{"compound": "orthorhombic CdHg2TeSe2", "space_group": "Cmc2_1, #36", "method": "r²SCAN+rVV10", "bulk modulus B_0 [GPa]": 49}